DFT (r2SCAN) predicts that PbSr<sub>2</sub>Ba<sub>2</sub>Te<sub>5</sub> (space group Amm2, No. 38) has a conventional cell volume of 1594 Å³ and a number of atoms in the cell of 40.
r²SCAN+rVV10 gives K47Mg8Hg2I63 (space group Pmm2) a conventional cell volume (120 atoms) of 5345 Å³.
DFT (r2SCAN) predicts that KCuTeS3 (space group Cmcm) has a conventional cell volume of 551.8 Å³ and a number of atoms in the cell of 24.
DFT (r2SCAN) gives Nb<sub>3</sub>CN<sub>2</sub> (space group P2<sub>1</sub>, No. 4) a volume of the unit cell of 129.8 Å³, a number of atoms in the cell of 12 and a volume per atom of 10.82 Å³.
DFT (r2SCAN) predicts that K<sub>6</sub>Zn<sub>4</sub>O<sub>8</sub> (space group P-1, No. 2) has a volume of the unit cell (18 atoms) of 329.4 Å³.
MACE-MPA-0 (machine-learned potential) predicts that Li2Fe2CS (space group P4mm) has a unit cell volume of 75.17 Å³, a number of formula units Z of 1 and a volume per atom of 12.53 Å³.
hybrid DFT (HSE06) predicts that BaCaZn2Ge2 (space group Imm2) has a unit cell volume of 606.0 Å³ and a number of atoms in the cell of 24.
r²SCAN+U predicts that tavorite-type lithium cobalt fluorosulfate has a unit cell volume (Z = 2) of 177.4 Å³.
PET-OMat-S (machine-learned potential) gives SnGeSiN<sub>4</sub> (space group P2<sub>1</sub>/m, No. 11) a cell volume V (14 atoms) of 186.5 Å³.
SevenNet-0 (machine-learned potential) gives ordered Sn<sub>0.125</sub>Ge<sub>0.75</sub>Si<sub>0.125</sub> (space group I-4, No. 82) a unit-cell volume (16 atoms) of 393.5 Å³.
DFT (PBEsol) gives MoVTa<sub>4</sub> (space group P4/mmm, No. 123) a unit cell volume of 98.70 Å³, a number of atoms in the cell of 6 and a volume per atom of 16.45 Å³.
MACE-MPA-0 (machine-learned potential) predicts that PtIrGdCa (space group Amm2, No. 38) has a unit cell volume (Z = 2) of 183.5 Å³.